Computed values

r2SCAN predicts that B4Ca2Ir5 (Fmmm) has a mean interband ε2 from 800 to 2500 nm of 17.

r2SCAN predicts that Al2GaTi (I4/mmm) has a mean interband ε2 from 800 to 2500 nm of 15.